1. glassy Si$_{0.78}$Mg$_{0.22}$O$_{1.78}$: r2SCAN meta-GGA (remark: a learned potential made the glass) per-atom formation energy -2.897 eV atom⁻¹
2. glassy Ge$_{0.06}$As$_{0.19}$Se$_{0.75}$: r2SCAN+D3 (remark: a learned potential made the glass) per-atom formation energy -0.022 eV atom⁻¹
3. glassy silicon yttrium oxynitride (Y/(Si+Y) = 0.34, N/(N+O) = 0.18): r2SCAN meta-GGA (remark: a learned potential made the glass) per-atom formation energy -2.840 eV atom⁻¹
4. glassy Si$_{0.91}$Al$_{0.09}$O$_{1.96}$: r2SCAN meta-GGA (remark: a learned potential made the glass) per-atom formation energy -2.932 eV atom⁻¹
5. amorphous Si88Al12 oxynitride with 7% N: r2SCAN meta-GGA (remark: a learned potential made the glass) per-atom formation energy -2.760 eV atom⁻¹
6. amorphous Al62Si38 oxynitride with 31% N: r2SCAN meta-GGA (remark: a learned potential made the glass) per-atom formation energy -2.394 eV atom⁻¹
7. glassy silicon lanthanum oxynitride (La/(Si+La) = 0.46, N/(N+O) = 0.39): r2SCAN meta-GGA (remark: a learned potential made the glass) per-atom formation energy -2.541 eV atom⁻¹
8. glassy silicon aluminum scandium oxynitride (Al/(Si+Al+Sc) = 0.26, Sc/(Si+Al+Sc) = 0.06, N/(N+O) = 0.35): r2SCAN meta-GGA (remark: a learned potential made the glass) per-atom formation energy -2.272 eV atom⁻¹
9. glassy Si$_{0.62}$Mg$_{0.31}$Ti$_{0.07}$O$_{1.69}$: r2SCAN meta-GGA (remark: a learned potential made the glass) per-atom formation energy -2.924 eV atom⁻¹